With DFT-r2SCAN, we obtain for Os3WY2Si4 [C222, orthorhombic] a magnetic moment of 0.00 μB/formula unit.